DFT-r2SCAN run on intermetallic TaNbW2 (#47), +3% (001) biaxial strain finished: longest distance from W to its first shell of neighbours = 2.873 Å, strain normal to the (001) plane = -3.363 %
DFT-r2SCAN run on intermetallic W4IrPt3 (#42) finished: longest distance from W to its first shell of neighbours = 2.843 Å